First-principles data

crystal  symmetry  method  remark  result
CdMg3O4  R3m  r²SCAN  -  unit cell volume (hexagonal axes) 309.3 Å³; number of formula units Z 3
C17H13F5N2O2  P-1  r²SCAN+rVV10  -  unit cell volume (78 atoms) 723.1 Å³; volume per atom 9.270 Å³
Fe5TiO8  R-3m  PET-OMat-S (machine-learned potential)  not the ground state  unit cell volume (hexagonal axes) 476.5 Å³; number of atoms in the cell 42
SrAl2TiO6  I-42m  SevenNet-l3i5 (machine-learned potential)  -  unit cell volume 203.4 Å³; number of formula units Z 2; volume per atom 10.17 Å³
Rb2(O2)F6  P1  r²SCAN  -  unit cell volume (Z = 1) 181.5 Å³; volume per atom 18.15 Å³
TiSiN  I41md  MACE-MPA-0 (machine-learned potential)  -  unit cell volume (12 atoms) 136.6 Å³; volume per atom 11.39 Å³
vanadium(V) oxide  C2/m  r²SCAN+rVV10  -  unit cell volume (28 atoms) 348.9 Å³; volume per atom 12.46 Å³
Mg3Zn2O5  R-3m  vdW-DF-cx  -  unit cell volume (hexagonal axes) 291.6 Å³; number of formula units Z 3; volume per atom 9.720 Å³